{"formula": "TbRu2Si2", "sg": "#139", "xc": "PBE", "remark": "4f moments left out", "net moment [μB per formula unit]": 0.00}
{"formula": "AgGaSiO5", "sg": "#1", "xc": "r2SCAN", "net magnetic moment [μB per formula unit]": 0.00}
{"formula": "La2Mo3O12", "sg": "C2/c", "xc": "r2SCAN+U", "magnetic moment per formula unit [μB]": 0.00}
{"formula": "Ru6Zn5Sn", "sg": "#65", "xc": "r2SCAN", "remark": "another spin order may be lower", "magnetic moment per formula unit [μB]": 5.03}
{"formula": "SrHgO2", "sg": "#194", "xc": "PBE", "magnetic moment [μB/formula unit]": 0.00}
{"formula": "MgFe6As4", "sg": "#187", "xc": "AM05", "magnetic moment [μB per formula unit]": 3.11}
{"formula": "HgSi2O4Cl2", "sg": "#166", "xc": "r2SCAN+rVV10", "net moment [μB per formula unit]": 0.00}
{"formula": "YZn2Ga6P8", "sg": "#166", "xc": "r2SCAN", "magnetic moment [μB per formula unit]": 0.00}
{"formula": "Tl2MnSnTe4", "sg": "#121", "xc": "TPSSh", "magnetic moment per formula unit [μB]": 0.00}
{"formula": "Lu5Cu3O12", "sg": "P1", "xc": "r2SCAN+U", "net magnetic moment [μB per formula unit]": 0.00}
{"formula": "TaRu4Al4", "sg": "#65", "xc": "r2SCAN", "magnetic moment [μB per formula unit]": 0.00}
{"formula": "CsNbCl6", "sg": "R-3m", "xc": "r2SCAN", "net moment [μB per formula unit]": 0.00}